{"compound": "AgCu₃O₂", "space_group": "I4₁32", "system": "(110) surface plane", "method": "r2SCAN+U", "surface energy [J/m²]": 0.73}
{"compound": "BC₂N", "space_group": "Cm", "system": "(100) surface plane", "method": "r2SCAN", "surface energy [J/m²]": 0.06}